When Sn2In3Ca3 in Cmcm is calculated with PBEsol, the volume of the unit cell is 884.9 Å³, the number of formula units Z is 4 and the volume per atom is 27.65 Å³.

When ReKCl6 in R-3 is calculated with PET-OMat-S (machine-learned potential) (remark: doubtful: it relaxed to a cell whose proportions differ from the given one's by over 8%), the unit cell volume (hexagonal axes, 24 atoms) is 717.6 Å³.